DFT results

## orthorhombic TiRuIr2O8 (space group No. 44)
LDA results
density of states within about 0.4 eV of the Fermi level: 0.489 states/eV per atom

## orthorhombic Sr2MnAlTe5 (space group No. 36)
r2SCAN+rVV10 results
plasma frequency: 1.07 eV
rms Fermi velocity: 2.44 ×10⁵ m/s
resistivity times mean free path: 126 ×10⁻¹⁶ Ω m²
lowest plasma frequency: 0.49 eV
highest plasma frequency: 1.35 eV
resistivity times mean free path along best axis: 89.1 ×10⁻¹⁶ Ω m²

## triclinic Sr2La2MgSn3O12(11-2) (space group No. 1)
r²SCAN results
surface energy: 1.36 J/m2

## VPd3 (space group Pm-3m)
TPSS results
calculated band gap: 0.00 eV

## wurtzite ZnO (space group No. 186), (10-10) biaxial strain, ε = -1.2%
HSE results
lattice constant c: 5.173 Å
density: 5.678 g/cm³
mean distance to the nearest neighbour: 1.976 Å
shortest distance from O to its first shell of neighbours: 1.976 Å
longest distance from O to its first shell of neighbours: 1.985 Å
strain normal to the (10-10) plane: 1.295 %
observed: unstrained ZnO (wurtzite, P63mc): density 5.675 g/cm³ (298 K, X-ray); unstrained ZnO (zincite, P63mc): a = 3.25, c = 5.19 Å

## K2CuAs (space group Cmcm), electrons
r2SCAN + spin-orbit coupling results
highest power factor over relaxation time (300 K): 5.3 ×10¹⁰ W/(m K² s)
highest power factor over relaxation time (600 K): 17 ×10¹⁰ W/(m K² s)
highest power factor over relaxation time (900 K): 33 ×10¹⁰ W/(m K² s)

## orthorhombic CrZn5 (space group No. 65)
r²SCAN results
share of the positive part of the expansion at 300 K that modes with a negative Grüneisen parameter cancel, by r2SCAN: 0.00 %
mean linear thermal expansion at 300 K in the full quasi-harmonic approximation by r2SCAN: 24.5 10⁻⁶/K
mismatch between 21 × 10⁻⁶/K and the mean linear thermal expansion at 300 K by r2SCAN: 0.4 10⁻⁶/K

## Sr2Pt5Ga4 (space group Fmmm)
r²SCAN results
electrons per atom (filled shells, Pt 5d): 9.1
band centre from the Fermi level (filled shells, Pt 5d): -3.67 eV
electrons per atom (filled shells, Ga 4s): 1.3
band centre from the Fermi level (filled shells, Ga 4s): -7.01 eV
electrons per atom (filled shells, Ga 4p): 2.3
band centre from the Fermi level (filled shells, Ga 4p): -3.66 eV